DFT results

Calculations on TlRbCs2Cl4 in I4/mmm (+1% axial strain in the [001] direction) with r²SCAN yield a lowest optical phonon at the zone centre (negative if imaginary) of -49.65 cm⁻¹.

Calculations on AlB2N2P in I-4m2 with PET-OMAD-S (machine-learned potential) yield a lowest optical phonon at the zone centre (negative if imaginary) of 292.6 cm⁻¹.

With GGA-PBEsol, we obtain for AuCs2Br in R-3m a lowest optical phonon at the zone centre (negative if imaginary) of 42.67 cm⁻¹, a mean electronic relative permittivity of 3.208, a long-wavelength refractive index (mean over directions) of 1.791 and a birefringence (extraordinary less ordinary index) of -0.015.

With LDA, we obtain for rock-salt BaO in Fm-3m (-2.4% biaxial strain in the (001) plane) a lowest optical phonon at the zone centre (negative if imaginary) of -90.45 cm⁻¹, a mean electronic relative permittivity of 4.340, a long-wavelength refractive index (mean over directions) of 2.083 and a birefringence (extraordinary less ordinary index) of -0.029. When unstrained BaO (Fm-3m) is measured, the electronic permittivity is 4 (298 K). When unstrained BaO (cubic, Fm-3m) is measured, the refractive index is 1.9841 (single crystal, at 589 nm, 298 K).

Calculations on PtSrO3 in Imma ((100) in-plane biaxial strain of -1%) with r²SCAN yield a lowest optical phonon at the zone centre (negative if imaginary) of 64.77 cm⁻¹.

Calculations on GaAsO4 in I41/amd with r²SCAN yield a lowest optical phonon at the zone centre (negative if imaginary) of -53.13 cm⁻¹, a mean electronic relative permittivity of 3.961 and a long-wavelength refractive index (mean over directions) of 1.990.

With r²SCAN, we obtain for AlInMgTe4 in I-4 (+2% axial strain in the [100] direction) a lowest optical phonon at the zone centre (negative if imaginary) of 55.83 cm⁻¹, a mean electronic relative permittivity of 6.868 and a long-wavelength refractive index (mean over directions) of 2.621.

With HSE, we obtain for AuRb2Cl in Cmcm (ε = +2.4% along [010], all other strain components zero) a lowest optical phonon at the zone centre (negative if imaginary) of 24.75 cm⁻¹.

With r²SCAN, we obtain for Al4Ga2P3Sb3 in P3m1 a lowest optical phonon at the zone centre (negative if imaginary) of 37.74 cm⁻¹, a mean lattice thermal conductivity at 300 K of 18.72 W/(m K), a lattice thermal conductivity across the c axis at 300 K of 22.54 W/(m K) and a mean lattice thermal conductivity at 300 K with a single isotope of each element of 19.03 W/(m K).

Calculations on Sn2InNi3 in P6/mmm ((0001) in-plane biaxial strain of +3%) with PET-OMat-S (machine-learned potential) yield a lowest optical phonon at the zone centre (negative if imaginary) of 71.91 cm⁻¹.

Calculations on Pt2CuZn in P4/mmm with GGA-PBEsol yield a lowest optical phonon at the zone centre (negative if imaginary) of 103.0 cm⁻¹, a resistivity from phonons at 300 K (in the basal plane) of 5.663 μΩ cm, a resistivity from phonons at 300 K (along c) of 4.342 μΩ cm, an electron-phonon coupling constant λ of 0.191 and an electrons' mean free path at 300 K of 20.79 nm.

Calculations on ZrLi2Na2O4 in C2/m with r²SCAN yield a lowest optical phonon at the zone centre (negative if imaginary) of 152.8 cm⁻¹, a mean electronic relative permittivity of 3.073 and a long-wavelength refractive index (mean over directions) of 1.753.